DFT results

We ran DFT (r2SCAN) on CuRh2Sc (space group Fm-3m, no. 225) and found that its density is 9.04 g/cm³, its energy above competing phases is 78 meV/atom, its cohesive energy is 5.21 eV/atom and its states at Fermi level is 1.01 per eV per atom.